Calculated properties

compound  space group  case  method  remark  formation energy (EF = Eg/2) [eV]
MgHgSe2  Cm  Se vacancy, site 2a at 0.31 0 0.44, in the growth that favours it most  r²SCAN+rVV10 with HSE06 band edges  further charges may be stable  1.34